According to HSE06 + spin-orbit coupling, holes in Hf2TiPd4As4 (space group Pm) has a Seebeck coefficient at 900 K (doping 1e+18 per cm³) of 14 μV/K, a Seebeck coefficient at 900 K (doping 1e+19 per cm³) of 15 μV/K, a Seebeck coefficient at 900 K (doping 1e+20 per cm³) of 25 μV/K and a Seebeck coefficient at 900 K (doping 1e+21 per cm³) of 60 μV/K. According to DFT-r2SCAN, SrAu2GaAl (space group P4/nmm) has a resistivity times mean free path along worst axis of 30.9 ×10⁻¹⁶ Ω m².